{"formula": "monoclinic Ge2SO3", "sg": "Cm", "xc": "BEEF-vdW", "remark": "doubtful", "directional harmonic mean hole mass ⟨1/m_h*⟩⁻¹ [m_0]": 0.540}
{"formula": "monoclinic Mg4Ag3Zn2", "sg": "C2/m", "xc": "r²SCAN", "C44 [GPa]": 24.1, "C55 [GPa]": 23.2, "C66 [GPa]": 41.5, "C15 [GPa]": 25.2, "C25 [GPa]": -24.5, "C35 [GPa]": -0.7}
{"formula": "monoclinic CaCN2", "sg": "P21/c", "xc": "r²SCAN", "energy separation between the two highest valence bands [eV]": 0.00}
{"formula": "orthorhombic Mg2AgF5", "sg": "Cmcm", "case": "neutral F vacancy defect (VF) (site 3 of 3), 48-atom cell", "xc": "HSE06", "theoretical widest DOS gap near the Fermi level E_F [eV]": 2.438, "theoretical energy of the lowest unoccupied state relative to the highest occupied state [eV]": 0.904, "net magnetic moment of the simulation cell (spin only) [μB]": 1, "highest spin moment of any atom [μB]": 0.102}
{"formula": "monoclinic YCrI6", "sg": "C2", "xc": "HSE06", "theoretical single-layer band gap [eV]": 2.17}
{"formula": "RbKTcBr6", "sg": "P-31c", "xc": "HSE06", "theoretical minimum direct energy gap [eV]": 2.86}
{"formula": "tetragonal Na6PoO5", "sg": "I4mm", "xc": "r²SCAN", "m_e* in the ab plane [m_0]": 6.4, "m_e*[001] [m_0]": 0.39}
{"formula": "Yb3Fe5O12", "sg": "Ia-3d", "experiment": "saturation magnetisation 0.15 T (garnet, 293 K)", "xc": "r2SCAN+U", "magnetization [T]": 0.10}
{"formula": "Pt6Si5(001) [P21/m]/CaMg2Sb2(0001) [P-3m1] interface", "xc": "r2SCAN+rVV10", "remark": "this method failed a lab check: work of separation", "ideal work of separation [J/m2]": 1.67}
{"formula": "amorphous hafnium lanthanum aluminum oxide (La/(Hf+La+Al) = 0.29, Al/(Hf+La+Al) = 0.23)", "xc": "r2SCAN+rVV10", "remark": "a learned potential made the glass; this method failed its lab check; its conductivities tend to be low", "AF thermal conductivity at 100 K [W m-1 K-1]": 0.373, "AF thermal conductivity at 150 K [W m-1 K-1]": 0.514, "AF thermal conductivity at 200 K [W m-1 K-1]": 0.620, "AF thermal conductivity at 250 K [W m-1 K-1]": 0.697, "AF thermal conductivity at 400 K [W m-1 K-1]": 0.821, "AF thermal conductivity at 500 K [W m-1 K-1]": 0.859}
{"formula": "orthorhombic MnCo", "sg": "Pmm2", "xc": "r²SCAN", "average volume per atom [Å^3/atom]": 12.4}
{"formula": "ZnS", "sg": "P3m1", "case": "Zn on S's site, site 1b at 1/3 2/3 0.84", "xc": "r2SCAN with HSE06 band edges", "zero-phonon line energy E_ZPL for capture of a hole by the defect with charge +1 [eV]": 1.70, "Franck-Condon shift d_FC for capture of a hole by a center of charge +1 [eV]": 0.57, "average phonon energy for hole capture in charge state +1 [meV]": 25, "lower-bound Huang-Rhys factor for capture of a hole by the defect with charge +1": 23.2, "classical NMP hole-capture barrier (initial charge state +1) [eV]": 0.55, "luminescence peak if a centre of charge +1 captures a hole radiatively [eV]": 1.13}
{"formula": "monoclinic Ca3MoO6", "sg": "P21/c", "case": "(001) facet, against: SiC", "xc": "band alignment (HSE06, as a correction to r2SCAN)", "remark": "from the mean of two faces 0.9 eV apart; about 0.8 eV less on a face of like energy", "HSE06 conduction band offset relative to cubic SiC [eV]": 1.64}
{"formula": "cubic K4SrU3O12", "sg": "Im-3m", "case": "(100) facet, O termination above SrU3O8, from the bulk band edges", "xc": "HSE06", "VBM depth below vacuum [eV]": 6.40}
{"formula": "Sc4Bi2AsSe", "sg": "P2/m", "xc": "r²SCAN", "imaginary part of the interband dielectric function at 3 eV": 12, "imaginary part of the interband dielectric function at 5 eV": 8.5}
{"formula": "tetragonal CoIr2Ga3", "sg": "P4/mmm", "xc": "r²SCAN", "unscreened Drude plasma energy [eV]": 4.45, "lowest principal unscreened plasma frequency [eV]": 2.81, "first (lowest) plasmon energy [eV]": 20.52, "localized surface plasmon resonance quality factor −ε_1/ε_2 at 633 nm": 0.04, "fraction of incident sunlight absorbed by an opaque specimen [%]": 45, "luminous transmittance of a 10 nm thick film [%]": 30}